First-principles data

We ran r²SCAN on the Lu-Zr-Hg-Tl compound Lu3ZrHgTl3 (space group R-3m) and found that its unit cell volume (hexagonal axes, 24 atoms) is 582.0 Å³.

We ran r²SCANh on Cu2Mg28AlSbO32 (space group Cmmm) and found that its cell volume (128 atoms) is 1215 Å³ and its volume per atom is 9.490 Å³.

When Na2SiTeO6 (space group R3) is calculated with GGA-PBEsol, the cell volume V (hexagonal axes) is 345.9 Å³ and the number of formula units Z is 3.

We ran rigid-ion Morse (force field) on MnO (manganese oxide) (space group Cm) (remark: doubtful) and found that its unit-cell volume (Z = 6) is 167.5 Å³ and its volume per atom is 13.96 Å³.

We ran GGA-PBEsol on CaCd2 (space group I4/mmm) and found that its cell volume (Z = 2) is 146.1 Å³.

When InP (indium phosphide) (space group P-6m2) is calculated with MS2, the unit cell volume (Z = 1) is 42.44 Å³.

When ZnHg4SSeTe3 (space group Cm) is calculated with PET-MAD-S 1.6+D3(BJ) (machine-learned potential), the conventional cell volume is 600.5 Å³ and the number of atoms in the cell is 20.

We ran r²SCAN+rVV10 on Ga2Al3Ge3Te4 (space group P-3m1) and found that its cell volume V is 671.8 Å³ and its number of formula units Z is 2.

When Ge4Te3S (space group P2/c) is calculated with r²SCAN+rVV10, the conventional cell volume is 411.2 Å³, the number of formula units Z is 2 and the volume per atom is 25.70 Å³.

We ran PET-MAD-S 1.6 (machine-learned potential) on Mg2HfO4 (magnesium hafnium oxide) (space group Imma) and found that its cell volume V (Z = 4) is 327.5 Å³.

We ran GGA-PBE on ordered Sn0.5Ge0.25Si0.25 (space group Cm) and found that its volume of the conventional unit cell is 231.6 Å³ and its number of atoms in the cell is 8.

We ran PET-OMAD-S (machine-learned potential) on the Ca-Mg-Ga compound CaMg5Ga2 (space group Immm) and found that its volume of the unit cell (16 atoms) is 363.7 Å³.

We ran r²SCAN on La6Sn2C (lanthanum tin carbide) (space group Fm-3m) and found that its volume of the unit cell is 1081 Å³, its number of atoms in the cell is 36 and its volume per atom is 30.04 Å³.

When HfTa2 (space group Fd-3m) is calculated with GGA-PBEsol, the unit cell volume is 464.7 Å³ and the number of formula units Z is 8.

We ran r²SCAN+U+rVV10 on K2ScMo2O8F (space group P42/m) and found that its unit cell volume (Z = 2) is 635.9 Å³.

When the Gd-Cu compound GdCu5 (space group P6/mmm) is calculated with r²SCAN, the unit cell volume is 88.08 Å³, the number of formula units Z is 1 and the volume per atom is 14.68 Å³.